Computed values

Y3Pd2Zn (#123); DFT-r2SCAN; Y–Pd nearest-neighbor distance: 3.03 angstrom; Y–Zn nearest-neighbor distance: 3.07 angstrom
GaAl2B2N5 (#8); DFT-r2SCAN; lowest zone-centre optic mode frequency (negative when imaginary): 182.3 cm-1
RhPd3Si4 (#6); DFT-r2SCAN; elastic stiffness constant C46: -4.8 GPa
TaRhCo (P63/mmc); DFT-HSE06; lowest zone-centre optic mode frequency (negative when imaginary): 73.02 cm-1
La6Sb4O12Te3 (Fd-3m); DFT-r2SCAN; energy separation between the two highest valence bands: 1.31 eV
ZrTa2Co9 (R-3m); DFT-r2SCAN; d ln μ/d ln V of the magnetic moment μ: 1.45; bulk modulus (K): 180 GPa
LaCr2Si2 (#139); DFT-PBEsol; net magnetization: 0.00 μB/atom
Al2SbAs (I-42d), Sb on As's site, in the growth that favours it most; r²SCAN+rVV10 with HSE06 band edges; E_form at the VBM (q = 0): 0.17 eV
Hf2Mo3Si4 (#14); DFT-HSE06 (remark: doubtful: it includes the strain energy of another functional's geometry); formation energy: -0.69 eV/atom
tuite (Ca3(PO4)2), (10-11) slab, half a plane of Ca termination above Ca and O, from the bulk band edges; DFT-r2SCAN; surface EA: -0.81 eV
KNi2Te2 (I4/mmm); DFT-r2SCAN; N(E) within ~0.2 eV of E_F: 0.966 states/eV per atom
WRuCoAl9 (R3); SOGGA; net magnetization: 0.10 μB/atom
EuAl2Se4 (#66); r²SCAN+rVV10; effective mass of electrons along the crystallographic a axis: 0.49 mₑ; effective electron mass in the b direction: 0.55 mₑ; electron effective mass along c: 1.3 mₑ
BeZn5S4Te2 (#156); DFT-r2SCAN; formation energy: -0.79 eV/atom
hcp In; DFT-r2SCAN; lowest zone-centre optic mode frequency (negative when imaginary): 34.48 cm-1
Ba3SrNb2O9 (#194); DFT-r2SCAN; electron density-of-states effective mass: 3.4 mₑ; effective density of states in the conduction band at 300 K: 1.6e+20 per cm³; energy separation to the next conduction band: 0.00 eV; m_h*: 3.1 mₑ; effective hole mass for density of states calculations: 3.8 mₑ; effective valence band density of states (300 K): 1.8e+20 per cm³